alpha-sodium molybdate by PET-MAD-S 1.6 (machine-learned potential) -> unit cell volume (56 atoms) 742.4 Å³
Fr₂KIBr₂ (C2/m, monoclinic) by PET-MAD-S 1.6 (machine-learned potential) -> unit cell volume 1176 Å³, number of atoms in the cell 24
arsenic triiodide (AsI₃) (R3̄, rhombohedral) by r2SCAN+rVV10 -> unit cell volume (hexagonal axes) 905.5 Å³, number of formula units Z 6, volume per atom 37.73 Å³
ordered Ge₀.₇₅Si₀.₂₅O₂ (C2, monoclinic) by r2SCAN -> unit cell volume 348.5 Å³, number of atoms in the cell 24
La₃Ge₂S₈I (C2/c, monoclinic) by r2SCAN+rVV10 -> unit cell volume 1407 Å³, number of atoms in the cell 56
Ba₃SeTe₂ (P3̄m1, trigonal) by PET-MAD-S 1.6 (machine-learned potential) -> unit cell volume (6 atoms) 246.5 Å³
CaIn2Al2 (Imm2) by PET-OMat-S (machine-learned potential) (remark: doubtful: it relaxed to a cell whose proportions differ from the given one's by over 8%) -> unit cell volume (10 atoms) 248.7 Å³
La5Si3 (I4/mcm) by AM05 -> unit cell volume (Z = 4) 851.5 Å³
NaBa₂LaSi₂O₈ (P3̄m1, trigonal) by HSE06 -> unit cell volume (Z = 1) 196.7 Å³
CaCu5-type lanthanum pentanickel by PBEsol -> unit cell volume 82.02 Å³, number of atoms in the cell 6, volume per atom 13.67 Å³
FeNi (Pmma, orthorhombic) by MACE-MPA-0 (machine-learned potential) -> unit cell volume 45.62 Å³, number of formula units Z 2
Li2Ba2AsBi (P-6m2) by r2SCAN -> unit cell volume 182.1 Å³, number of formula units Z 1
Mg₃Ni₂F₁₂ (Cmmm, orthorhombic) by r2SCAN+U -> unit cell volume 375.0 Å³, number of formula units Z 2
tetragonal zircon bismuth vanadate by r2SCAN+D3(BJ)-ATM -> unit cell volume (24 atoms) 341.2 Å³
MnIn (P4/mmm, tetragonal) by r2SCAN+rVV10 -> unit cell volume 36.26 Å³, number of formula units Z 1
RbNaMgCl₄ (P2₁/c, monoclinic) by r2SCAN -> unit cell volume (Z = 4) 712.0 Å³, volume per atom 25.43 Å³
Zn4CdIn3Ga4 (I4mm) by vdW-DF3-opt2 -> unit cell volume 471.4 Å³, number of atoms in the cell 24
beta-gallium selenide (P6₃/mmc, hexagonal) by LDA -> unit cell volume 190.4 Å³, number of formula units Z 4
MgCd₅La₈Ge₂ (I4/mmm, tetragonal) by PET-OMAD-S (machine-learned potential) -> unit cell volume 892.4 Å³, number of formula units Z 2
KCu₂S₂ (I4/mmm, tetragonal) by rev-vdW-DF2 -> unit cell volume 189.2 Å³, number of atoms in the cell 10
ReAlSi (P4/nmm, tetragonal) by BLYP -> unit cell volume (6 atoms) 86.05 Å³, volume per atom 14.34 Å³
geikielite (MgTiO3) (R-3) by r2SCAN+rVV10 -> unit cell volume (hexagonal axes, 30 atoms) 304.8 Å³
NiBe₃ (Fm3̄m, cubic) by r2SCAN -> unit cell volume 133.6 Å³, number of formula units Z 4, volume per atom 8.350 Å³
BiTeOF₇ (P1̄, triclinic) by HSE06 -> unit cell volume (Z = 2) 396.8 Å³